Calculated properties

Within r2SCAN with spin-orbit coupling, trigonal InTe [P-3m1] is found to have a valence-band-edge spin splitting calculated with r²SCAN of 0.000 meV, a r2SCAN Rashba coefficient αR at the valence band maximum of 0.00 eV Å, a spin splitting at the bottom of the conduction band with the r2SCAN meta-GGA of 0.000 meV, a Rashba coupling strength αR at the bottom of the conduction band in r2SCAN of 0.00 eV Å and a valley splitting energy at the top of the valence band with the r2SCAN meta-GGA of 0.000 meV. Within r2SCAN with spin-orbit coupling, monoclinic Ag₃SeI [Cc] is found to have a valence-band-edge spin splitting calculated with r²SCAN of 129 meV, a spin splitting at the bottom of the conduction band with the r2SCAN meta-GGA of 4 meV, a Rashba coupling strength αR at the bottom of the conduction band in r2SCAN of 0.34 eV Å, a single-axis share of the spin texture at the conduction band minimum in r²SCAN of 61 % and a valley splitting energy at the top of the valence band with the r2SCAN meta-GGA of 129 meV. orthorhombic K₂Sn₂BiAs [Pmc2₁] was studied in r2SCAN with spin-orbit coupling, where its valence-band-edge spin splitting calculated with r²SCAN equals 150 meV, its single-axis spin fraction at the valence band edge in r²SCAN equals 100 %, its overall single-axis fraction of the VBM spin texture (r2SCAN) equals 76 % and its spin splitting at the bottom of the conduction band with the r2SCAN meta-GGA equals 85 meV. trigonal W₂MoSe₄S₂ [P3m1] was studied in r2SCAN with spin-orbit coupling, where its valence-band-edge spin splitting calculated with r²SCAN equals 355 meV, its spin splitting at the bottom of the conduction band with the r2SCAN meta-GGA equals 18 meV and its valley splitting energy at the top of the valence band with the r2SCAN meta-GGA equals 355 meV. orthorhombic RbCdScTe₃ [Cmcm] was studied in r2SCAN with spin-orbit coupling, where its valence-band-edge spin splitting calculated with r²SCAN equals 0.000 meV, its r2SCAN Rashba coefficient αR at the valence band maximum equals 0.00 eV Å, its spin splitting at the bottom of the conduction band with the r2SCAN meta-GGA equals 0.000 meV, its Rashba coupling strength αR at the bottom of the conduction band in r2SCAN equals 0.00 eV Å and its valley splitting energy at the top of the valence band with the r2SCAN meta-GGA equals 0.000 meV. Within r2SCAN with spin-orbit coupling, monoclinic TlSiH₂Br [P2₁/m] is found to have a valence-band-edge spin splitting calculated with r²SCAN of 0.000 meV, a r2SCAN Rashba coefficient αR at the valence band maximum of 0.00 eV Å, a spin splitting at the bottom of the conduction band with the r2SCAN meta-GGA of 0.000 meV, a Rashba coupling strength αR at the bottom of the conduction band in r2SCAN of 0.00 eV Å and a valley splitting energy at the top of the valence band with the r2SCAN meta-GGA of 0.000 meV. Within r2SCAN with spin-orbit coupling, BiCdO2Cl [P21/m] is found to have a valence-band-edge spin splitting calculated with r²SCAN of 0.000 meV, a r2SCAN Rashba coefficient αR at the valence band maximum of 0.00 eV Å, a spin splitting at the bottom of the conduction band with the r2SCAN meta-GGA of 0.000 meV, a Rashba coupling strength αR at the bottom of the conduction band in r2SCAN of 0.00 eV Å and a valley splitting energy at the top of the valence band with the r2SCAN meta-GGA of 0.000 meV. Within r2SCAN with spin-orbit coupling, Ag2PaF7 [C2/c] is found to have a valence-band-edge spin splitting calculated with r²SCAN of 0.000 meV, a r2SCAN Rashba coefficient αR at the valence band maximum of 0.00 eV Å, a spin splitting at the bottom of the conduction band with the r2SCAN meta-GGA of 0.000 meV, a Rashba coupling strength αR at the bottom of the conduction band in r2SCAN of 0.00 eV Å and a valley splitting energy at the top of the valence band with the r2SCAN meta-GGA of 0.000 meV. monoclinic ZrPo₃Cl₆ [P2] was studied in r2SCAN with spin-orbit coupling, where its valence-band-edge spin splitting calculated with r²SCAN equals 359 meV, its r2SCAN Rashba coefficient αR at the valence band maximum equals 2.02 eV Å, its single-axis spin fraction at the valence band edge in r²SCAN equals 99 %, its overall single-axis fraction of the VBM spin texture (r2SCAN) equals 98 % and its spin splitting at the bottom of the conduction band with the r2SCAN meta-GGA equals 187 meV. PaIrSn [F-43m] was studied in r2SCAN with spin-orbit coupling, where its valence-band-edge spin splitting calculated with r²SCAN equals 375 meV, its spin splitting at the bottom of the conduction band with the r2SCAN meta-GGA equals 0.000 meV, its Rashba coupling strength αR at the bottom of the conduction band in r2SCAN equals 0.00 eV Å and its valley splitting energy at the top of the valence band with the r2SCAN meta-GGA equals 375 meV. α-UO₃ [P-3m1] was studied in r2SCAN with spin-orbit coupling, where its valence-band-edge spin splitting calculated with r²SCAN equals 0.000 meV, its r2SCAN Rashba coefficient αR at the valence band maximum equals 0.00 eV Å, its spin splitting at the bottom of the conduction band with the r2SCAN meta-GGA equals 0.000 meV, its Rashba coupling strength αR at the bottom of the conduction band in r2SCAN equals 0.00 eV Å and its valley splitting energy at the top of the valence band with the r2SCAN meta-GGA equals 0.000 meV. Within r2SCAN with spin-orbit coupling, rhombohedral GaTiO₃I [R-3] is found to have a valence-band-edge spin splitting calculated with r²SCAN of 0.000 meV, a r2SCAN Rashba coefficient αR at the valence band maximum of 0.00 eV Å, a spin splitting at the bottom of the conduction band with the r2SCAN meta-GGA of 0.000 meV, a Rashba coupling strength αR at the bottom of the conduction band in r2SCAN of 0.00 eV Å and a valley splitting energy at the top of the valence band with the r2SCAN meta-GGA of 0.000 meV. Within r2SCAN with spin-orbit coupling, orthorhombic Zn₂Al₃Sb₃Se₂ [Imm2] is found to have a valence-band-edge spin splitting calculated with r²SCAN of 8 meV, a r2SCAN Rashba coefficient αR at the valence band maximum of 0.16 eV Å, a single-axis spin fraction at the valence band edge in r²SCAN of 81 %, an overall single-axis fraction of the VBM spin texture (r2SCAN) of 81 % and a spin splitting at the bottom of the conduction band with the r2SCAN meta-GGA of 2 meV. orthorhombic Cs₂HgSn [Cmcm] was studied in r2SCAN with spin-orbit coupling, where its valence-band-edge spin splitting calculated with r²SCAN equals 0.000 meV, its r2SCAN Rashba coefficient αR at the valence band maximum equals 0.00 eV Å, its spin splitting at the bottom of the conduction band with the r2SCAN meta-GGA equals 0.000 meV, its Rashba coupling strength αR at the bottom of the conduction band in r2SCAN equals 0.00 eV Å and its valley splitting energy at the top of the valence band with the r2SCAN meta-GGA equals 0.000 meV. rhombohedral Pb₂InS₂I [R3m] was studied in r2SCAN with spin-orbit coupling, where its valence-band-edge spin splitting calculated with r²SCAN equals 5 meV, its r2SCAN Rashba coefficient αR at the valence band maximum equals 0.32 eV Å, its single-axis spin fraction at the valence band edge in r²SCAN equals 50 %, its spin splitting at the bottom of the conduction band with the r2SCAN meta-GGA equals 214 meV and its Rashba coupling strength αR at the bottom of the conduction band in r2SCAN equals 1.88 eV Å. Within r2SCAN with spin-orbit coupling, monoclinic AlIBr₂ [Cm] is found to have a valence-band-edge spin splitting calculated with r²SCAN of 2 meV, a r2SCAN Rashba coefficient αR at the valence band maximum of 0.06 eV Å, a single-axis spin fraction at the valence band edge in r²SCAN of 100 %, an overall single-axis fraction of the VBM spin texture (r2SCAN) of 64 % and a spin splitting at the bottom of the conduction band with the r2SCAN meta-GGA of 4 meV. Within r2SCAN with spin-orbit coupling, tetragonal Rb₂CuAuCl₆ [I4/mmm] is found to have a valence-band-edge spin splitting calculated with r²SCAN of 0.000 meV, a r2SCAN Rashba coefficient αR at the valence band maximum of 0.00 eV Å, a spin splitting at the bottom of the conduction band with the r2SCAN meta-GGA of 0.000 meV, a Rashba coupling strength αR at the bottom of the conduction band in r2SCAN of 0.00 eV Å and a valley splitting energy at the top of the valence band with the r2SCAN meta-GGA of 0.000 meV. Within r2SCAN with spin-orbit coupling, rhombohedral Sr₂AgO₂I [R-3m] is found to have a valence-band-edge spin splitting calculated with r²SCAN of 0.000 meV, a r2SCAN Rashba coefficient αR at the valence band maximum of 0.00 eV Å, a spin splitting at the bottom of the conduction band with the r2SCAN meta-GGA of 0.000 meV, a Rashba coupling strength αR at the bottom of the conduction band in r2SCAN of 0.00 eV Å and a valley splitting energy at the top of the valence band with the r2SCAN meta-GGA of 0.000 meV. hexagonal CsAs₄O₆I [P6/mmm] was studied in r2SCAN with spin-orbit coupling, where its valence-band-edge spin splitting calculated with r²SCAN equals 0.000 meV, its r2SCAN Rashba coefficient αR at the valence band maximum equals 0.00 eV Å, its spin splitting at the bottom of the conduction band with the r2SCAN meta-GGA equals 0.000 meV and its Rashba coupling strength αR at the bottom of the conduction band in r2SCAN equals 0.00 eV Å. trigonal Ge₂PoO₆ [P-31m] was studied in r2SCAN with spin-orbit coupling, where its valence-band-edge spin splitting calculated with r²SCAN equals 0.000 meV, its r2SCAN Rashba coefficient αR at the valence band maximum equals 0.00 eV Å, its spin splitting at the bottom of the conduction band with the r2SCAN meta-GGA equals 0.000 meV, its Rashba coupling strength αR at the bottom of the conduction band in r2SCAN equals 0.00 eV Å and its valley splitting energy at the top of the valence band with the r2SCAN meta-GGA equals 0.000 meV. Within r2SCAN with spin-orbit coupling, OsAsTe [P21/c] is found to have a valence-band-edge spin splitting calculated with r²SCAN of 0.000 meV, a r2SCAN Rashba coefficient αR at the valence band maximum of 0.00 eV Å, a spin splitting at the bottom of the conduction band with the r2SCAN meta-GGA of 0.000 meV, a Rashba coupling strength αR at the bottom of the conduction band in r2SCAN of 0.00 eV Å and a valley splitting energy at the top of the valence band with the r2SCAN meta-GGA of 0.000 meV. Within r2SCAN with spin-orbit coupling, monoclinic Zr₂I₃Br [Cm] is found to have a valence-band-edge spin splitting calculated with r²SCAN of 10 meV, a spin splitting at the bottom of the conduction band with the r2SCAN meta-GGA of 2 meV and a valley splitting energy at the top of the valence band with the r2SCAN meta-GGA of 10 meV. rhombohedral PbBi₂S₄ [R-3m] was studied in r2SCAN with spin-orbit coupling, where its valence-band-edge spin splitting calculated with r²SCAN equals 0.000 meV, its r2SCAN Rashba coefficient αR at the valence band maximum equals 0.00 eV Å, its spin splitting at the bottom of the conduction band with the r2SCAN meta-GGA equals 0.000 meV, its Rashba coupling strength αR at the bottom of the conduction band in r2SCAN equals 0.00 eV Å and its valley splitting energy at the top of the valence band with the r2SCAN meta-GGA equals 0.000 meV. tetragonal PbSbO₂I [I4mm] was studied in r2SCAN with spin-orbit coupling, where its valence-band-edge spin splitting calculated with r²SCAN equals 8 meV, its spin splitting at the bottom of the conduction band with the r2SCAN meta-GGA equals 216 meV, its Rashba coupling strength αR at the bottom of the conduction band in r2SCAN equals 1.26 eV Å, its single-axis share of the spin texture at the conduction band minimum in r²SCAN equals 50 % and its valley splitting energy at the top of the valence band with the r2SCAN meta-GGA equals 8 meV.